DFT results

Within r²SCAN+rVV10, the cubic TaC(100)/cubic CaO(100) interface (remark: this method failed a lab check: work of separation) is found to have an ideal work of separation (W<sub>sep</sub>) of 0.801 J/m².
CrI<sub>3</sub> (2L) was studied in r²SCAN+rVV10, where its work of adhesion (W<sub>ad</sub>) equals 0.213 J/m², its shear stiffness equals 9.73 GPa/nm and its van der Waals gap (nucleus to nucleus) equals 3.53 angstrom.